DFT results

Pd3Cu4Ag (#139) / r²SCAN / interband ε2 (3 eV) 9.2 / interband ε2 (5 eV) 5.9
BaAu3Ga (I4mm) / r²SCAN / interband ε2 (3 eV) 6.8 / interband ε2 (5 eV) 5.4
TiNb10 (C2/m) / r²SCAN / interband ε2 (0.5 eV) 105 / interband ε2 (0.75 eV) 29 / interband ε2 (1 eV) 18 / interband ε2 (1.25 eV) 17 / interband ε2 (1.5 eV) 15 / interband ε2 (2 eV) 16
YTaFe4 (#216) / r²SCAN / interband ε2 (0.5 eV) 28 / interband ε2 (0.75 eV) 31 / interband ε2 (1 eV) 42 / interband ε2 (1.25 eV) 31 / interband ε2 (1.5 eV) 40 / interband ε2 (2 eV) 29
MnNi5 (#65) / r²SCAN / interband ε2 (3 eV) 15 / interband ε2 (5 eV) 5.9
CaPt2Zn3 (#63) / r²SCAN / interband ε2 (3 eV) 9.6 / interband ε2 (5 eV) 6.6
Y2AuZn3 (#69) / r²SCAN / interband ε2 (0.5 eV) 66 / interband ε2 (0.75 eV) 51 / interband ε2 (1 eV) 32 / interband ε2 (1.25 eV) 18 / interband ε2 (1.5 eV) 16 / interband ε2 (2 eV) 10
SrAlSi (#194) / r²SCAN / interband ε2 (3 eV) 11 / interband ε2 (5 eV) 6.5